Calculated properties

Crystal; Space group; System; Method; Binding energy from the Fermi level [eV]; Binding energy shift [eV]; Initial state part of the shift [eV]; Screening part of the shift [eV]
Ti2ON; #123; N 1s core electrons, reference: TiN, in space group 225; r2SCAN meta-GGA; 397.37; 0.20; 0.21; -0.01
Ti4O3N; Pm-3m; O 1s core level, reference: IrO2, in space group 136; r2SCAN meta-GGA; 532.20; 2.20; 1.76; 0.44
D023 Pd3Mn; #139; Pd 3d core electrons, reference: palladium, in space group 225; r2SCAN meta-GGA; 335.49; 0.41; 0.03; 0.38